Calculated properties

crystal & symmetry & theory & remark & result \\
\hline
InAl₃Sb₄ & I-42m, no. 121 & r2SCAN+rVV10 & - & cell volume 486.6 Å³; number of formula units Z 2; volume per atom 30.41 Å³ \\
Zr₃TiCo₂Ni₂Ge₄ & Pm, no. 6 & HISS & - & unit cell volume 176.7 Å³; number of atoms in the cell 12; volume per atom 14.72 Å³ \\
AlN & F-43m & DFT-PBE & - & unit cell volume (Z = 4) 85.57 Å³ \\
WTiO₄ & Cmmm, no. 65 & PET-OMat-S (machine-learned potential) & doubtful: it relaxed to a cell whose proportions differ from the given one's by over 8% & volume of the unit cell 138.4 Å³; number of formula units Z 2 \\
K2GeTe3 & C2/m & r2SCAN+rVV10 & - & volume of the conventional unit cell (24 atoms) 920.9 Å³; volume per atom 38.37 Å³ \\
NbRuNiAl & I-4m2, no. 119 & DFT (LDA) & - & unit-cell volume 107.9 Å³; number of formula units Z 2; volume per atom 13.49 Å³ \\
CuClI & P-1, no. 2 & DFT-r2SCAN & - & volume of the conventional unit cell (Z = 2) 165.8 Å³ \\
AuAg₃ & C2/m, no. 12 & DFT (LDA) & - & unit-cell volume (16 atoms) 258.4 Å³ \\
ordered Cs₀.₅Rb₁.₅S & P-4m2, no. 115 & PET-OMat-S (machine-learned potential) & - & unit-cell volume 250.7 Å³; number of atoms in the cell 6 \\
MnFe₂Ga & I4/mmm, no. 139 & DFT-PBEsol & - & volume of the unit cell (8 atoms) 88.24 Å³ \\
InAl6P7 & Imm2 & DFT-PBEsol & - & cell volume V 590.2 Å³; number of formula units Z 2 \\
HfZrC₂ & I4₁/amd, no. 141 & DFT (LDA) & - & cell volume V 195.4 Å³; number of formula units Z 4; volume per atom 12.21 Å³ \\
Co₂GaAl & P4/mmm, no. 123 & BEEF-vdW & - & unit cell volume 47.33 Å³; number of formula units Z 1; volume per atom 11.83 Å³ \\
InGeO & R-3m, no. 166 & DFT-r2SCAN & - & unit cell volume (hexagonal axes, 18 atoms) 375.3 Å³ \\
Pb2ZnS2Se & Cm & DFT (LDA) & - & unit-cell volume 290.9 Å³; number of formula units Z 2 \\
Sr2YbTaO6 & P21/c & DFT-r2SCAN & - & unit-cell volume 276.6 Å³; number of atoms in the cell 20 \\
Cu₃AuIn & Imma, no. 74 & DFT-r2SCAN & - & unit-cell volume (Z = 4) 293.2 Å³ \\
RbLuMg3Se5 & P3m1 & r2SCAN+rVV10 & - & unit cell volume (10 atoms) 273.6 Å³; volume per atom 27.36 Å³ \\
LiTaN2 & R-3m & SevenNet-0 (machine-learned potential) & - & unit cell volume (hexagonal axes) 128.9 Å³; number of formula units Z 3 \\
MgAgGaSe₃ & Cm, no. 8 & r2SCAN0 & - & conventional cell volume 302.5 Å³; number of formula units Z 2; volume per atom 25.21 Å³ \\
Ga₂GeTe & I-42d, no. 122 & PET-MAD-S 1.6 (machine-learned potential) & - & volume of the conventional unit cell 422.5 Å³; number of formula units Z 4 \\
powellite (CaMoO₄) & - & DFT (LDA) & - & volume of the unit cell (24 atoms) 296.2 Å³ \\
Hf₁₂Re₃Os₆Ag₅ & Cmmm, no. 65 & DFT-r2SCAN & - & volume of the unit cell 914.7 Å³; number of formula units Z 2 \\
Rb₂In₂(Te₄O₁₀)(TeO₃)₂ & P-1, no. 2 & DFT-r2SCAN & - & volume of the conventional unit cell (Z = 1) 461.0 Å³ \\
tetragonal Sr₈Fe₈O₂₃ & - & r2SCAN+U & - & unit cell volume (Z = 2) 920.4 Å³ \\
Sn₃GeSi & R3m, no. 160 & DFT-PBE & - & cell volume (hexagonal axes) 913.3 Å³; number of formula units Z 6; volume per atom 30.44 Å³ \\
PdNi₂ & C2/c, no. 15 & PET-OMat-S (machine-learned potential) & - & unit-cell volume (Z = 4) 148.9 Å³ \\
FeAsF6 & R-3 & MACE-MPA-0 (machine-learned potential) & not the ground state; doubtful: it relaxed to a cell whose proportions differ from the given one's by over 8% & cell volume V (hexagonal axes) 391.9 Å³; number of formula units Z 3 \\
Sn5C4Ge & R3m & DFT-PBEsol & - & unit-cell volume (hexagonal axes, 30 atoms) 557.9 Å³; volume per atom 18.60 Å³ \\
In₅N₂PAs₂ & R3m, no. 160 & HISS & - & unit cell volume (hexagonal axes, 30 atoms) 653.1 Å³ \\
NaLa₂FeO₆ & R-3, no. 148 & DFT (LDA) & - & cell volume (hexagonal axes) 350.2 Å³; number of atoms in the cell 30 \\
SiO2 & I41/amd & rigid-ion Morse (force field) & doubtful: it relaxed to a cell whose proportions differ from the given one's by over 8% & volume of the unit cell 107.6 Å³; number of atoms in the cell 12; volume per atom 8.969 Å³ \\